## In3As2Sb (Imm2)
DFT-PBEsol results
unit cell volume (12 atoms): 361.5 Å³
volume per atom: 30.12 Å³

## La8C3N (P63mc)
DFT-r2SCAN results
unit cell volume: 631.0 Å³
number of atoms in the cell: 24